DFT results

CsCl-type AlSc by r2SCAN => total spin moment per formula unit 0.00 μB
copper tin fluoride (CuSnF₆) (space group P-1) by vdW-DF (remark: other calculations of this phase find no net moment) => total spin moment per formula unit 1.00 μB
sodium titanium chloride (Na₂Ti₃Cl₈) (space group R-3m) by r²SCAN+U+rVV10 (remark: the magnetic order is undecided) => total spin moment per formula unit 2.00 μB
Mg-Mn compound Mg₃Mn (space group Pm-3m) by PBEsol (remark: another spin order may be lower) => total spin moment per formula unit 3.52 μB
gadolinium cobalt lead silicide (GdCoPb₂Si) (space group Fmm2) by PBEsol (remark: another spin order may be lower) => total spin moment per formula unit 6.90 μB
Li4MgGe2TeSe6 (space group Cc) by r2SCAN => total spin moment per formula unit 0.00 μB
molybdenum silicide (MoSi₃) (space group Pmma) by r2SCAN => total spin moment per formula unit 0.00 μB
Mn8Os2SiGe (space group C2/m) by r²SCAN+rVV10 (remark: another spin order may be lower) => total spin moment per formula unit 27.20 μB
Mg-Rh-Zn compound MgRh₃Zn₂ (space group P-3m1) by PBEsol => total spin moment per formula unit 0.00 μB
CaBeF4 (space group I41/amd) by PBE => total spin moment per formula unit 0.00 μB
cesium rhenium nitride (Cs₃ReN₃) (space group C2/m) by r2SCAN => total spin moment per formula unit 0.00 μB
KBH4 (space group P42/nmc) by PBE => total spin moment per formula unit 0.00 μB
calcium palladium cobalt phosphide (CaPdCoP₂) (space group F222) by r²SCAN+rVV10 (remark: another spin order may be lower) => total spin moment per formula unit 1.61 μB
Ni₂ZnGeO₅ (space group C2) by r²SCAN+U => total spin moment per formula unit 0.50 μB
LaK₂Sb₄O₁₂Cl (space group R-3) by r²SCAN+rVV10 => total spin moment per formula unit 0.00 μB
Sr2In2Ta3O10 (space group I4/mmm) by r²SCAN+rVV10 => total spin moment per formula unit 0.00 μB